tetragonal scandium gallium aluminum nitride ScGaAl2N4 [P-42m, No. 111] by PBEsol -> cell volume V 92.74 Å³, number of formula units Z 1
rutile MnF2 [P42/mnm, No. 136] by SevenNet-0 (machine-learned potential) -> volume of the unit cell 82.72 Å³, number of formula units Z 2, volume per atom 13.79 Å³
tetragonal Sc5PtAl4 intermetallic [P4/mmm, No. 123] by r2SCAN -> unit cell volume (Z = 1) 188.7 Å³
Co15Ir8B6 [Fm-3m] by r2SCAN -> unit cell volume 1275 Å³, number of atoms in the cell 116
hexagonal potassium lead zinc arsenide K2PbZnAs2 [P-6m2, No. 187] by LDA -> unit cell volume 174.6 Å³, number of formula units Z 1
monoclinic C8H8Cl2CuN4O8 [C2/c, No. 15] by r2SCAN+rVV10 -> cell volume V 1277 Å³, number of atoms in the cell 124
triclinic copper gold fluoride CuAuF4 [P-1, No. 2] by r2SCAN -> unit cell volume (Z = 2) 167.6 Å³
rhombohedral CuAgSn intermetallic [R-3m, No. 166] by PBEsol -> unit cell volume (hexagonal axes, 18 atoms) 338.2 Å³
XA-type Fe2CoSi by rev-vdW-DF2 -> conventional cell volume 173.1 Å³, number of formula units Z 4
cubic PbGeO3 [Pm-3m, No. 221] by vdW-DF-cx -> unit cell volume (5 atoms) 58.70 Å³, volume per atom 11.74 Å³
rhombohedral WTeO6 [R-3, No. 148] by MACE-MPA-0 (machine-learned potential) -> unit cell volume (hexagonal axes) 302.9 Å³, number of atoms in the cell 24
monoclinic vanadium phosphide VP2 [C2/m, No. 12] by r2SCAN -> cell volume (Z = 4) 163.6 Å³
cubic strontium hafnium tin oxide Sr2HfSnO6 [Fm-3m, No. 225] by SevenNet-0 (machine-learned potential) -> unit cell volume 561.7 Å³, number of formula units Z 4
hexagonal RbTa3Mo6Si18N36 [P-6m2, No. 187] by r2SCAN -> conventional cell volume 832.0 Å³, number of formula units Z 1
rhombohedral bismuth antimonide BiSb3 [R-3m, No. 166] by r2SCAN+rVV10 -> cell volume V (hexagonal axes) 778.0 Å³, number of formula units Z 6, volume per atom 32.41 Å³
PtCoO2 delafossite by LDA -> conventional cell volume (hexagonal axes) 117.9 Å³, number of formula units Z 3
orthorhombic CdHg3SeTe3 [Amm2, No. 38] by PBEsol -> cell volume V (16 atoms) 528.8 Å³, volume per atom 33.05 Å³
trigonal MgGeN2 [P3m1, No. 156] by MACE-MPA-0+D3(BJ) (machine-learned potential) -> conventional cell volume 48.73 Å³, number of atoms in the cell 4
Mn2FeGa [I4/mmm] by r2SCAN -> conventional cell volume 106.0 Å³, number of formula units Z 2, volume per atom 13.25 Å³
tetragonal CsCuGeTe3 [P4cc, No. 103] by HSE06 -> unit cell volume 1874 Å³, number of formula units Z 8, volume per atom 39.04 Å³
trigonal Gd2CN2O2 [P-3m1, No. 164] by PBEsol -> volume of the conventional unit cell (7 atoms) 99.73 Å³
hexagonal cesium iridium telluride CsIrTe2 [P63/mmc, No. 194] by MACE-MPA-0+D3(BJ) (machine-learned potential) -> conventional cell volume (Z = 2) 239.6 Å³
trigonal Hg2Mn2SeTe3 [P3m1, No. 156] by r2SCAN -> cell volume (8 atoms) 259.4 Å³, volume per atom 32.42 Å³
monoclinic silver zinc gallium sulfide AgZnGaS3 [Cm, No. 8] by HSE06 -> cell volume (Z = 2) 254.2 Å³